formula & space group & theory & result \\
\hline
Ba$_2$IrNSe & P4/mmm & r²SCAN+rVV10 & mean atoms-in-molecules (AIM) charge on Ba 1.39 e; mean atoms-in-molecules (AIM) charge on Ir -0.13 e; mean atoms-in-molecules (AIM) charge on N -1.28 e; mean atoms-in-molecules (AIM) charge on Se -1.37 e \\
PbMgCr2O8 & P-3m1 & DFT-r2SCAN & mean atoms-in-molecules (AIM) charge on Pb 1.60 e; mean atoms-in-molecules (AIM) charge on Mg 1.78 e; mean atoms-in-molecules (AIM) charge on Cr 2.21 e; mean atoms-in-molecules (AIM) charge on O -0.98 e \\
BiFeSe & Pbca & DFT-r2SCAN & mean atoms-in-molecules (AIM) charge on Bi 0.17 e; mean atoms-in-molecules (AIM) charge on Fe 0.62 e; mean atoms-in-molecules (AIM) charge on Se -0.79 e \\
CaBiCr$_2$O$_8$ & F222 & r²SCAN+U & mean atoms-in-molecules (AIM) charge on Ca 1.66 e; mean atoms-in-molecules (AIM) charge on Bi 2.15 e; mean atoms-in-molecules (AIM) charge on Cr 2.15 e; mean atoms-in-molecules (AIM) charge on O -1.01 e \\
Tm$_6$Cu$_{16}$Al$_7$ & Fm$\bar{3}$m & DFT-r2SCAN & mean atoms-in-molecules (AIM) charge on Tm 1.44 e; mean atoms-in-molecules (AIM) charge on Cu -1.02 e; mean atoms-in-molecules (AIM) charge on Al 1.12 e \\
Ba$_3$Rh$_4$Cu$_2$ & C2/m & DFT-r2SCAN & mean atoms-in-molecules (AIM) charge on Ba 1.15 e; mean atoms-in-molecules (AIM) charge on Rh -0.75 e; mean atoms-in-molecules (AIM) charge on Cu -0.23 e \\
Ti3Cu5 & Fmmm & DFT-r2SCAN & mean atoms-in-molecules (AIM) charge on Ti 1.26 e; mean atoms-in-molecules (AIM) charge on Cu -0.76 e \\
vanadium dioxide & C2/m & r²SCAN+U & mean atoms-in-molecules (AIM) charge on V 2.21 e; mean atoms-in-molecules (AIM) charge on O -1.11 e \\
Pd15PtCu4 & P4/mmm & DFT-r2SCAN & mean atoms-in-molecules (AIM) charge on Pd -0.07 e; mean atoms-in-molecules (AIM) charge on Pt -0.21 e; mean atoms-in-molecules (AIM) charge on Cu 0.31 e \\
Ba2CoIr3O12 & C2/m & r²SCAN+U & mean atoms-in-molecules (AIM) charge on Ba 1.70 e; mean atoms-in-molecules (AIM) charge on Co 1.70 e; mean atoms-in-molecules (AIM) charge on Ir 2.18 e; mean atoms-in-molecules (AIM) charge on O -0.97 e \\
LaCuGe$_3$ & P2/m & DFT-r2SCAN & mean atoms-in-molecules (AIM) charge on La 1.48 e; mean atoms-in-molecules (AIM) charge on Cu -0.22 e; mean atoms-in-molecules (AIM) charge on Ge -0.42 e \\
Rb2LiBiF6 & Fm-3m & DFT-r2SCAN & mean atoms-in-molecules (AIM) charge on Rb 0.90 e; mean atoms-in-molecules (AIM) charge on Li 0.93 e; mean atoms-in-molecules (AIM) charge on Bi 2.18 e; mean atoms-in-molecules (AIM) charge on F -0.82 e \\
BaCoCm2S5 & I4/mcm & DFT-r2SCAN & mean atoms-in-molecules (AIM) charge on Ba 1.53 e; mean atoms-in-molecules (AIM) charge on Co 0.88 e; average QTAIM charge on Cm 1.84 e; mean atoms-in-molecules (AIM) charge on S -1.22 e \\
Sc$_2$MgRh & P4/mmm & DFT-r2SCAN & mean atoms-in-molecules (AIM) charge on Sc 1.35 e; mean atoms-in-molecules (AIM) charge on Mg -0.17 e; mean atoms-in-molecules (AIM) charge on Rh -2.53 e \\
V2Ru5Si & Pbam & DFT-r2SCAN & mean atoms-in-molecules (AIM) charge on V 1.21 e; mean atoms-in-molecules (AIM) charge on Ru -0.60 e; mean atoms-in-molecules (AIM) charge on Si 0.60 e \\
MnTiTaO$_6$ & P4$_2$nm & r²SCAN+U & mean atoms-in-molecules (AIM) charge on Mn 1.90 e; mean atoms-in-molecules (AIM) charge on Ti 2.41 e; mean atoms-in-molecules (AIM) charge on Ta 3.04 e; mean atoms-in-molecules (AIM) charge on O -1.23 e \\
PtHg$_4$ & Im$\bar{3}$m & DFT-r2SCAN & mean atoms-in-molecules (AIM) charge on Pt -0.40 e; mean atoms-in-molecules (AIM) charge on Hg 0.10 e \\
SrAlGe & P63/mmc & DFT-r2SCAN & mean atoms-in-molecules (AIM) charge on Sr 1.33 e; mean atoms-in-molecules (AIM) charge on Al 0.99 e; mean atoms-in-molecules (AIM) charge on Ge -2.32 e \\
C$_6$H$_4$Cl$_2$CoN$_2$ & Pnma & r²SCAN+rVV10 & mean atoms-in-molecules (AIM) charge on Co 1.25 e; mean atoms-in-molecules (AIM) charge on C 0.36 e; mean atoms-in-molecules (AIM) charge on N -1.29 e; mean atoms-in-molecules (AIM) charge on H 0.13 e; mean atoms-in-molecules (AIM) charge on Cl -0.66 e \\
CsTl$_2$YI$_6$ & R3 & r²SCAN+rVV10 & mean atoms-in-molecules (AIM) charge on Cs 0.84 e; mean atoms-in-molecules (AIM) charge on Tl 0.60 e; mean atoms-in-molecules (AIM) charge on Y 1.99 e; mean atoms-in-molecules (AIM) charge on I -0.67 e \\
CsLi$_3$At$_4$ & Pm & r²SCAN+rVV10 & mean atoms-in-molecules (AIM) charge on Cs 0.81 e; mean atoms-in-molecules (AIM) charge on Li 0.89 e; mean atoms-in-molecules (AIM) charge on At -0.87 e \\
Sc3RhPt2Ga3 & P-62m & DFT-r2SCAN & mean atoms-in-molecules (AIM) charge on Sc 1.63 e; mean atoms-in-molecules (AIM) charge on Rh -1.21 e; mean atoms-in-molecules (AIM) charge on Pt -1.82 e; mean atoms-in-molecules (AIM) charge on Ga -0.02 e \\
Ce$_6$Mg$_{23}$Sb & Fm$\bar{3}$m & DFT-r2SCAN & mean atoms-in-molecules (AIM) charge on Ce 1.05 e; mean atoms-in-molecules (AIM) charge on Mg -0.20 e; mean atoms-in-molecules (AIM) charge on Sb -1.71 e \\
Nb$_4$MoSb$_4$ & I4/m & DFT-r2SCAN & mean atoms-in-molecules (AIM) charge on Nb 0.81 e; mean atoms-in-molecules (AIM) charge on Mo -0.18 e; mean atoms-in-molecules (AIM) charge on Sb -0.76 e \\